[HISS] CoAl4 (R-3m): unit-cell volume (hexagonal axes) = 224.4 Å³, number of formula units Z = 3